Formula  Symmetry  Case  Theory  Remark  Metastable transition level ε(+6/+5) measured from the VBM [eV]
bixbyite In<sub>2</sub>O<sub>3</sub>  Ia-3, No. 206  S<sub>O</sub> defect  r²SCAN  the host may rearrange around S_O(+6); S_O(+6) may not be converged  0.45